Calculated properties

Zr on Y's site in YAG (Y3Al5O12) (space group Ia-3d) was studied in hybrid DFT (HSE06), where its spectral width of the emission at room temperature (h⁺ capture, initial q = 0) equals 0.68 eV. A P_S center in NbS4 (space group C2/c) (Wyckoff position 8f (0.25, 0.44, 0.56)) was studied in r2SCAN+rVV10 with HSE06 band edges, where its emission FWHM at room temperature for electron capture in charge state 0 equals 0.22 eV. Within r2SCAN with HSE06 band edges, a B_In center in bixbyite In2O3 (crystallographic site 24d, x/a = 0.28, y/b = 0, z/c = 0.25) is found to have an emission FWHM at room temperature for electron capture in charge state +1 of 0.56 eV. Within r2SCAN with HSE06 band edges, a Cl_O center in brannerite-type CdV2O6 (space group C2/m) (4i site at (0.33, 0, 0.87)) (remark: further charges may be stable) is found to have a spectral width of the emission at room temperature (h⁺ capture, initial q = 0) of 0.47 eV. O vacancy in cubic BaSnO3 (space group Pm-3m) was studied in DD-RSH-CAM (remark: further charges may be stable), where its spectral width of the emission at room temperature (h⁺ capture, initial q = +1) equals 0.58 eV. Within r2SCAN+rVV10 with HSE06 band edges, a Rh_Mo center in 2H-MoS2 is found to have a spectral width of the emission at room temperature (h⁺ capture, initial q = -1) of 0.20 eV. A Cu_i center in SI2O6 (space group C2/c) was studied in r2SCAN+rVV10 with HSE06 band edges (remark: further charges may be stable), where its spectral width of the emission at room temperature (h⁺ capture, initial q = +1) equals 0.49 eV. An As_O center in wurtzite ZnO (space group P63mc) was studied in hybrid DFT (HSE06) (remark: further charges may be stable), where its spectral width of the emission at room temperature (h⁺ capture, initial q = -1) equals 0.46 eV. Within hybrid DFT (HSE06), an As_S center in zinc-blende ZnS (space group F-43m) is found to have an emission FWHM at room temperature for electron capture in charge state 0 of 0.40 eV. Within r2SCAN+rVV10 with HSE06 band edges, a Ho_Zn center in wurtzite ZnTe (space group P63mc) is found to have a spectral width of the emission at room temperature (h⁺ capture, initial q = -3) of 0.36 eV. A N_O center in Ta2O3(TeO3)2 (space group P21/c) (at (0.28, 0.07, 0.91) on a 4e lattice site) was studied in r2SCAN with HSE06 band edges, where its emission FWHM at room temperature for electron capture in charge state 0 equals 0.72 eV. A Nb_W center in TmAcWO6 (space group P312) was studied in r2SCAN with HSE06 band edges, where its emission FWHM at room temperature for electron capture in charge state 0 equals 0.69 eV. Within r2SCAN with HSE06 band edges, an Al_i center in Rh2O3(II)-type Al2O3 (remark: further charges may be stable) is found to have a spectral width of the emission at room temperature (h⁺ capture, initial q = +2) of 0.95 eV. A Te_Zn center in Zn4TeSe3 (space group P-43m) was studied in DD-RSH-CAM, where its emission FWHM at room temperature for electron capture in charge state +1 equals 0.39 eV. A V_Mg center in Ca2MgO3 (space group P-3m1) was studied in r2SCAN with HSE06 band edges, where its emission FWHM at room temperature for electron capture in charge state -1 equals 0.64 eV. Within hybrid DFT (HSE06), Mn on Ti's site in BaTi4O9 (space group Pmmn) (site 4e at 0.25 0.63 0.25) (remark: further charges may be stable) is found to have a spectral width of the emission at room temperature (h⁺ capture, initial q = -1) of 0.78 eV. S on Cl's site in Ca2VO4Cl (space group Pbcm) was studied in r2SCAN with HSE06 band edges, where its spectral width of the emission at room temperature (h⁺ capture, initial q = -1) equals 0.56 eV. Within r2SCAN with HSE06 band edges, a P_Si center in Cu3Ga3SiSe8 (space group P-4) is found to have a spectral width of the emission at room temperature (h⁺ capture, initial q = 0) of 0.35 eV. Within DD-RSH-CAM, an Ag_Si center in β-Si3N4 is found to have a spectral width of the emission at room temperature (h⁺ capture, initial q = -3) of 0.65 eV. Within r2SCAN with HSE06 band edges, S vacancy in Cu2MgSiSe3S (space group Cm) is found to have an emission FWHM at room temperature for electron capture in charge state +2 of 0.27 eV. A N_Se center in Ba4SeS3 (space group Cmmm) was studied in r2SCAN+rVV10 with HSE06 band edges, where its spectral width of the emission at room temperature (h⁺ capture, initial q = -1) equals 0.44 eV. Within r2SCAN with HSE06 band edges, a Cr_Zn center in La3ZnAlS7 (space group P63) (remark: further charges may be stable) is found to have a spectral width of the emission at room temperature (h⁺ capture, initial q = -1) of 0.47 eV. Within r2SCAN with HSE06 band edges, Pb on Bi's site in Bi(BF4)3 (space group P63/m) is found to have an emission FWHM at room temperature for electron capture in charge state 0 of 0.88 eV. A N_O center in Ca2SnO4 (space group Pbam) (4g site at (0.23, 0.05, 0)) was studied in r2SCAN with HSE06 band edges, where its spectral width of the emission at room temperature (h⁺ capture, initial q = -1) equals 0.61 eV. Within r2SCAN with HSE06 band edges, Mg on Al's site in anorthite (CaAl2Si2O8) (space group P-1) (site 2i at 0.02 0.78 0.56) (remark: further charges may be stable) is found to have an emission FWHM at room temperature for electron capture in charge state 0 of 0.88 eV. Within r2SCAN+rVV10 with HSE06 band edges, a F_Se center in antifluorite Na2Se is found to have a spectral width of the emission at room temperature (h⁺ capture, initial q = 0) of 0.44 eV. A V_O center in Ga(IO3)3 (space group P63) (6c lattice site at (0.05, 0.22, 0.89) in reduced coordinates) was studied in r2SCAN with HSE06 band edges (remark: further charges may be stable), where its emission FWHM at room temperature for electron capture in charge state +2 equals 0.74 eV. I on Te's site in SrCuTeF (space group P4/nmm) was studied in r2SCAN with HSE06 band edges, where its spectral width of the emission at room temperature (h⁺ capture, initial q = -1) equals 0.36 eV. A H_i center in delafossite CuScO2 (space group R-3m) was studied in r2SCAN with HSE06 band edges, where its spectral width of the emission at room temperature (h⁺ capture, initial q = -1) equals 0.44 eV. A Li_Mg center in kotoite (Mg3(BO3)2) (Wyck. 2a, frac. coords. 0 0 0) was studied in r2SCAN with HSE06 band edges (remark: further charges may be stable), where its emission FWHM at room temperature for electron capture in charge state 0 equals 0.84 eV. Within r2SCAN with HSE06 band edges, a Ga_i center in chalcopyrite CuGaS2 (space group I-42d) is found to have a spectral width of the emission at room temperature (h⁺ capture, initial q = -1) of 0.34 eV. A C_O center in Li4SeO5 (space group C2/c) (Wyckoff position 8f (0.09, 0.18, 0.93)) was studied in r2SCAN with HSE06 band edges (remark: further charges may be stable), where its spectral width of the emission at room temperature (h⁺ capture, initial q = 0) equals 0.85 eV.